Computed values

CaLa2Se4 [I-42d, #122] by DFT (r2SCAN) → cell volume (28 atoms) 744.0 Å³